Calculated properties

r2SCAN meta-GGA run on La3Ir2Cu4 (#12) finished: unscreened plasma frequency = 2.70 eV, rms band velocity at the Fermi level = 3.48 ×10⁵ m/s, figure of merit ρ_0λ = 24.7 ×10⁻¹⁶ Ω m², smallest principal plasma frequency = 2.01 eV, maximum plasma frequency = 3.13 eV, ρλ along the most favorable axis = 18.7 ×10⁻¹⁶ Ω m²
r2SCAN meta-GGA run on TaWIr6 (#123) finished: unscreened free-carrier plasma energy ħω_p = 5.53 eV, lowest-energy plasmon = 14.35 eV, solar absorptance α_s (opaque) = 39 %, daylight transmission at 10 nm thickness = 9 %, hyperbolic bandwidth = 0.00 eV, absorptive part ε_2 of the interband dielectric function averaged from 800 to 2500 nm = 29
r2SCANh run on CaCeY7Mn7O24 (P1) finished: largest site-resolved magnetic moment = 3.35 μB, J_s = 0.71 T
r2SCAN meta-GGA run on PdAu4Al (Amm2) finished: elastic stiffness C44 = 43.9 GPa, elastic stiffness C55 = 25.7 GPa, elastic stiffness C66 = 29.9 GPa
r2SCAN+rVV10 run on Ia-3 Mg3P2(110) on F-43m ZnSe(110) finished: W_sep = 0.612 J/m², minimum interfacial distance = 2.32 angstrom, interfacial dipole energy = -0.592 eV
r2SCAN meta-GGA run on NaCdVO4 (#63) finished: static dielectric constant κ = 14
r2SCAN meta-GGA run on Sr4Ru3O10 (Cmce), (001) surface, ending in 3 O over Sr4Ru3O4 finished: Δz of surface O (positive away from the slab center) = -0.11 angstrom
HSE06 with spin–orbit coupling run on rhombohedral Sb2Se3 (R-3m) finished: intrinsic thermopower at room temperature with a scattering rate proportional to the density of states = -163 μV K⁻¹, intrinsic thermopower at 600 K with a scattering rate proportional to the density of states = -112 μV K⁻¹, intrinsic thermopower at 900 K with a scattering rate proportional to the density of states = -95 μV K⁻¹